Compound  Space group  System  Theory  Bulk modulus K [GPa]  experiment
Li4NiN2  Immm  -  r2SCAN  52  -
Mo2RhAl5  P4/mmm  -  r2SCAN  165  -
NbRuRhAl  P4mm  -  PBEsol  228  -
La3GdO4Cl4  Pmm2  -  r2SCAN  76  -
rock-salt niobium monocarbide  Fm-3m  -  r2SCAN  313  bulk modulus = 296 GPa
Zn2GeSiN4  Pc  -  PET-MAD-S 1.6+D3(BJ) (machine-learned potential)  195  -
PdCdF6  R-3  -  PET-OMAD-S (machine-learned potential)  28  -
B1 scandium arsenide  -  -  PBEsol  93  -
KF  Fm-3m  -  PBEsol  34  bulk modulus = 30.22 GPa (rocksalt, 298 K, isothermal, from compiled elastic constants)
KNb3O2N4  C2/c  -  r2SCAN+rVV10  77  -
BiSbSeTe2  R3m  -  PET-OMat-S+D3(BJ) (machine-learned potential)  44  -
TbNi2Al5  Immm  -  r2SCAN  110  -
BaAlSiH  P3m1  under uniaxial strain of -1.6% in the [0001] direction  PBEsol  55  -
KYS2  R-3m  -  LDA  53  -
indium monotelluride  Fm-3m  -  PET-OMAD-S (machine-learned potential)  45  bulk modulus = 69.7 GPa (6-coordinate)
EuSc4S5  R-3m  -  r2SCAN  94  -